Calculations on Ni₂Ag₃O₄ [No. 194] with r2SCAN yield a permittivity at 633 nm (ε1) of 4.5 and a permittivity at 633 nm (ε2) of 8.6. With r2SCAN, we obtain for Nb2MoZn6 [Cmc21] a density of 8.66 g/cm³, an energy above competing phases of -6 meV/atom, a cohesive energy of 3.22 eV/atom and a states at Fermi level of 0.39 per eV per atom. Calculations on Al₆BAs₇ [No. 160] with PBEsol yield a lowest optical phonon at the zone centre (negative if imaginary) of 39.20 cm⁻¹. With r2SCAN+rVV10, we obtain for α-Ti₃SiC₂(0001) grown on monoclinic LaNbO₄(110) (remark: this method failed a lab check: work of separation) a work of separation of 1.72 J/m². With r2SCAN, we obtain for HgZn3STe3 [P3m1] a volume of 27.9 Å³ per atom. With r2SCAN, we obtain for PdNiBaGe₂ [No. 119] an interband ε2 (0.5 eV) of 16, an interband ε2 (0.75 eV) of 11, an interband ε2 (1 eV) of 15, an interband ε2 (1.25 eV) of 22, an interband ε2 (1.5 eV) of 26 and an interband ε2 (2 eV) of 9.0. With r2SCAN, we obtain for a nearest-neighbor Ca_Ga–V_Ga pair in monoclinic Ga₂O₃ (remark: Ca_Ga–v_Ga(-3) may not be converged; Ca_Ga–v_Ga can rearrange into a lower defect) a metastable transition level above valence band (-2/-3) of 1.49 eV. Calculations on Ta₆Cs₈O₁₉ [No. 87] (at 600 kelvin) with r2SCAN yield a frequency below which heat is carried in 100 nm grains (50%) of 23 cm-1 and a frequency below which heat is carried in 100 nm grains (90%) of 407 cm-1. Calculations on Si₀.₅Al₀.₃₃Ca₀.₁₇O₁.₀₁₃N₀.₄₃₄ glass with r2SCAN with HSE06's shift (remark: a learned potential made the glass) yield a theoretical Tauc gap of 5.44 eV and a refractive index at 633 nm of 1.726. Calculations on Rb₂H₂Te [No. 15] with r2SCAN+rVV10 yield a field gradient Vzz (Rb) of 0.99 ×10²¹ V/m², a field gradient's asymmetry (Rb) of 0.08, a quadrupole coupling size (Rb) of 3.19 MHz, a highest NQR line (Rb) of 1.60 MHz, a field gradient Vzz (H) of 3.08 ×10²¹ V/m² and a field gradient's asymmetry (H) of 0.00. With r2SCAN, we obtain for FeMnTa₆ [No. 139] a resistivity times mean free path along worst axis of 24.5 ×10⁻¹⁶ Ω m². Calculations on KAsO₂ [No. 57] with r2SCAN yield a hole mass (along b) of 6.6 m_e, a hole mass (along a) of 7.2 m_e and a hole mass (along c) of 8.0 m_e. Calculations on α-Zr₅Si₄ (at 300 kelvin) with r2SCAN yield a frequency below which heat is carried (50%) of 63 cm-1 and a frequency below which heat is carried (90%) of 102 cm-1. Calculations on InBi₃Se₆ [No. 160] with PET-OMAD-S+D3(BJ) (machine-learned potential) yield a formation energy of -0.41 eV per atom. Calculations on Mn₃SbP₆O₂₄ [No. 146] with r2SCAN+U yield a density of 3.44 g/cm³. With r2SCAN, we obtain for Al₃Ni₃Er₅Ge₄ [No. 59] a formation energy of -0.85 eV per atom. Calculations on HgKRbSe [No. 216] with r2SCAN+rVV10 shifted to the HSE06 gap yield a direct absorption at 589 nm of 0.00 per μm and an efficiency of an ideal solar cell 0.5 μm thick by direct absorption of 8.1 %. Calculations on Bi₂SnGa [No. 123] with r2SCAN+rVV10 yield a unscreened plasma energy of free electrons of 8.13 eV, a least unscreened plasma energy over polarisations of 7.57 eV, a lowest plasmon of 13.39 eV, a plasmonic quality −ε1/ε2 at 633 nm of 0.80, a sunlight absorbed by an opaque piece of 20 % and a daylight through a 10 nm film of 10 %. With r2SCAN+rVV10, we obtain for C8H9NO4S [P-1] a theoretical least direct gap of 3.14 eV. Calculations on In₅ZnY [No. 123] with r2SCAN yield a resistivity at 300 K of 22.0 μΩ cm. Calculations on BiYO₄ [No. 15] (at 300 kelvin) with r2SCAN yield a lattice thermal conductivity within one 100 nm grain (a) of 3.5 W/(m K), a lattice thermal conductivity within one 100 nm grain (b) of 2.3 W/(m K) and a lattice thermal conductivity within one 100 nm grain (c) of 3.4 W/(m K). Calculations on ZnFeInO4 [P4122] with r2SCAN+U yield a density of 6.08 g/cm³ and an energy above competing phases of 29 meV/atom. Calculations on Al₃AgCu₄ [No. 51] with r2SCAN yield a states at the Fermi level of 0.22 per eV per atom. Calculations on hausmannite (Mn₃O₄) with r2SCAN+U yield a mean Bader charge (Mn) of 1.71 e and a mean Bader charge (O) of -1.28 e.